Simulation summary

monoclinic Cd2 Mg2 Se3 Te1 (C2, no. 5), selenium on the tellurium site (Se(Te)), in the growth environment that most promotes this defect by r2SCAN+rVV10 with HSE06 band edges (remark: Its formation energy is below zero at every Fermi level, so either the crystal takes up this defect in bulk, or a competing phase that would limit it isn't listed) → formation energy with Fermi level in mid gap -0.23 eV
kermesite (antimony oxysulfide), vacancy on the antimony sublattice (V(Sb)), Wyckoff position 2i (0.33, 0.85, 0.59), at the chemical potential limit that most favours the defect by r2SCAN+rVV10 with HSE06 band edges (remark: further charges may be stable) → formation energy with Fermi level in mid gap 1.54 eV
orthorhombic strontium thioaluminate (SrAl2S4) (Fddd, no. 70), sulfur self-interstitial (S(i)), in the growth environment that most promotes this defect by r2SCAN with HSE06 band edges → formation energy with Fermi level in mid gap 1.01 eV
tetragonal H4 K2 Mg1 (I4/mmm, no. 139), strontium at the potassium position (Sr(K)), at the chemical potentials of the host's decomposition phases by r2SCAN with HSE06 band edges → formation energy with Fermi level in mid gap -0.58 eV
Mg3V2O8 (R-3m), N on O's site, site 18h at 0.15 0.85 0.58, in the growth that favours it most by r2SCAN with HSE06 band edges → formation energy with Fermi level in mid gap 3.39 eV
trigonal Ge1 O8 Si3 (P3_221, no. 154), vanadium at the germanium position, in the growth environment that most promotes this defect by r2SCAN with HSE06 band edges → formation energy with Fermi level in mid gap 0.66 eV
orthorhombic Ca4 Mg1 N6 Si2 (Fddd, no. 70), lanthanum at the calcium position (La(Ca)), 16g position, fractional coordinates 0.12, 0.12, 0.47, growth environment where the defect forms most readily by r2SCAN with HSE06 band edges (remark: further charges may be stable) → formation energy with Fermi level in mid gap -0.02 eV
hexagonal zinc metatitanate, vacancy on the oxygen sublattice (V(O)), in the growth environment that most promotes this defect by r2SCAN with HSE06 band edges (remark: further charges may be stable) → formation energy with Fermi level in mid gap 0.29 eV
monoclinic Hg2 Te3 Zn1 (Cc, no. 9), lithium at the mercury position (Li(Hg)), at (0, 0.08, 0) on Wyckoff site 4a, growth optimized to form this defect by r2SCAN+rVV10 with HSE06 band edges → formation energy with Fermi level in mid gap 0.26 eV
tetragonal platinum monosulfide (PtS) (P4_2/m, no. 84), hydrogen interstitial (H(i)), in the growth environment that most promotes this defect by r2SCAN with HSE06 band edges → formation energy with Fermi level in mid gap 0.68 eV
zinc-blende magnesium telluride, copper at the magnesium position (Cu(Mg)), in the growth environment that most promotes this defect by r2SCAN+rVV10 with HSE06 band edges → formation energy with Fermi level in mid gap 0.43 eV
Bi4Ta2O11 (P-1), Ti on Ta's site, site 2i at 0.42 0.7 0.69, in the growth that favours it most by r2SCAN with HSE06 band edges → formation energy with Fermi level in mid gap -0.05 eV
Cd2Sn2SbP3 (C2), Sb vacancy, in the growth that favours it most by r2SCAN+rVV10 with HSE06 band edges (remark: further charges may be stable) → formation energy with Fermi level in mid gap 1.34 eV
defect zinc-blende Si3P4, phosphorus self-interstitial (P(i)), in the growth environment that most promotes this defect by r2SCAN with HSE06 band edges (remark: further charges may be stable) → formation energy with Fermi level in mid gap 2.54 eV
monoclinic O4 Y2 Zn1 (C2/m, no. 12), lithium at the zinc position (Li(Zn)), in the growth environment that most promotes this defect by r2SCAN with HSE06 band edges → formation energy with Fermi level in mid gap -0.38 eV
monoclinic Cd1 Cu2 Ge1 Se3 Te1 (Cm, no. 8), cobalt at the copper position (Co(Cu)), in the growth environment that most promotes this defect by r2SCAN+rVV10 with HSE06 band edges (remark: further charges may be stable) → formation energy with Fermi level in mid gap 0.68 eV
hexagonal La2O3 (P-3m1), interstitial N, in the growth that favours it most by r2SCAN with HSE06 band edges (remark: further charges may be stable) → formation energy with Fermi level in mid gap 4.35 eV
chalcopyrite ZnSiP2 (I-42d), interstitial H, in the growth that favours it most by r2SCAN with HSE06 band edges → formation energy with Fermi level in mid gap 1.74 eV
monoclinic Cu2 In2 S1 Te3 (C2, no. 5), tin at the indium position (Sn(In)), in the growth environment that most promotes this defect by r2SCAN+rVV10 with HSE06 band edges → formation energy with Fermi level in mid gap 0.53 eV
CaGaO(BO3) (Ccc2), F on O's site, site 8d at 0.15 0.37 0.73, in the growth that favours it most by r2SCAN with HSE06 band edges (remark: further charges may be stable) → formation energy with Fermi level in mid gap 0.77 eV
monoclinic As1 Ir1 Sb1 (P2_1/c, no. 14), phosphorus at the arsenic position (P(As)), in the growth environment that most promotes this defect by r2SCAN with HSE06 band edges → formation energy with Fermi level in mid gap 0.11 eV
PbSnTe2 (R3m), Tl on Pb's site, in the growth that favours it most by r2SCAN+rVV10 with HSE06 band edges (remark: further charges may be stable) → formation energy with Fermi level in mid gap -0.31 eV
InS (R3m), Se on S's site, site 3a at 0 0 0.5, in the growth that favours it most by r2SCAN+rVV10 with HSE06 band edges → formation energy with Fermi level in mid gap 0.04 eV
Bi4Ti3O12 (Pc), Al on Ti's site, site 2a at 0.58 0.25 0.36, in the growth that favours it most by r2SCAN with HSE06 band edges (remark: further charges may be stable) → formation energy with Fermi level in mid gap 0.06 eV